DFT results

| Formula | Symmetry | Theory | Remark | Ratio of bulk modulus to shear modulus | Speed of longitudinal sound waves [km/s] | Shear-wave speed cs [km/s] | Average sound velocity [km/s] | θD [K] | Minimum lattice contribution to the thermal conductivity [W/(m K)] |
|---|---|---|---|---|---|---|---|---|---|
| C2CoO6Sr | P-1, #2 | r2SCAN+U | - | 2.85 | 6.03 | 2.95 | 3.31 | 435 | 1.3 |
| barium titanium oxide (BaTi6O13) | P-1, #2 | r²SCAN | - | 1.96 | 7.11 | 3.92 | 4.37 | 576 | 1.6 |
| Mn-Ag-Au compound MnAg2Au8 | C2/m, #12 | r²SCAN | metallic, and in good metals electrons carry most of the heat | 4.56 | 3.33 | 1.37 | 1.55 | 179 | 0.51 |
| barium copper arsenide (Ba3Cu2As4) | C2/m, #12 | r2SCAN+rVV10 | metallic, and in good metals electrons carry most of the heat | 1.75 | 3.93 | 2.24 | 2.49 | 249 | 0.53 |